First-principles data

Zr₂NaScO₆ in I4̄2m, No. 121 by PBEsol => unit cell volume 249.2 Å³, number of formula units Z 2
RaCd2Sb2 in P-3m1 by HSE06 => cell volume V 169.9 Å³, number of atoms in the cell 5
SrPb3S2Se2 in R-3m by PBEsol => conventional cell volume (hexagonal axes) 657.3 Å³, number of formula units Z 3
Bi2FeTiO6 in P1 by r2SCAN+U => volume of the unit cell 129.4 Å³, number of formula units Z 1
Lu₂O in P3̄m1, No. 164 by BLYP => conventional cell volume (Z = 1) 57.85 Å³
Ti₂ZrBa₃O₉ in Amm2, No. 38 by r²SCAN => unit cell volume (Z = 2) 404.6 Å³
C₁₈H₂₂N₂O₄ in P1̄, No. 2 by r2SCAN+rVV10 => conventional cell volume (Z = 1) 385.9 Å³
Ti₈Si₂CN₃ in Cm, No. 8 by r²SCAN => conventional cell volume (28 atoms) 342.3 Å³
GaIn₂Y₂N₅ in R3̄m, No. 166 by r2SCAN+SOC => volume of the unit cell (hexagonal axes, 30 atoms) 382.3 Å³
AlGaTe₃ in Cmc2₁, No. 36 by rVV10 => unit-cell volume 608.0 Å³, number of formula units Z 4
Ni4AuAgSn4 in Pm by optB88-vdW => unit-cell volume 175.3 Å³, number of atoms in the cell 10, volume per atom 17.53 Å³
SnTiSr₂O₆ in I4/m, No. 87 by SevenNet-0+D3(BJ) (machine-learned potential) => unit cell volume (20 atoms) 254.4 Å³
In₅CoLa in P4/mmm, No. 123 by AM05 => conventional cell volume 159.2 Å³, number of formula units Z 1
wolframite InTaO4 in P2/c by PBEsol => cell volume 145.3 Å³, number of formula units Z 2, volume per atom 12.11 Å³
ordered In₀.₅Ga₀.₅Se₀.₂₅Te₀.₇₅ in Fmm2, No. 42 by PBEsol => volume of the unit cell (32 atoms) 878.2 Å³
LiTaH4 in P4/mmm by r²SCAN => unit-cell volume (6 atoms) 44.82 Å³
PdRh in P3̄m1, No. 164 by r²SCAN => unit cell volume 58.60 Å³, number of formula units Z 2
PdZr₂Hf in P4/mmm, No. 123 by BEEF-vdW => unit cell volume 83.14 Å³, number of atoms in the cell 4
Sr4HgSnS6 in P-3m1 by PET-OMat-S (machine-learned potential) => cell volume 317.4 Å³, number of formula units Z 1, volume per atom 26.45 Å³
CuO in P6₃mc, No. 186 by CHGNet 0.3.0 (machine-learned potential) => volume of the unit cell 45.63 Å³, number of atoms in the cell 4
MgBaAsH in P3m1, No. 156 by SevenNet-0 (machine-learned potential) => unit cell volume (Z = 1) 92.45 Å³
SnGe2C in R3m by HSE06 => cell volume V (hexagonal axes, 12 atoms) 231.1 Å³
Ga₂Te₂S₃ in C2/m, No. 12 by HSE06+D3(BJ) => unit cell volume 337.6 Å³, number of formula units Z 2
face-centered cubic W by GFN1-xTB (tight binding) => unit-cell volume 67.48 Å³, number of atoms in the cell 4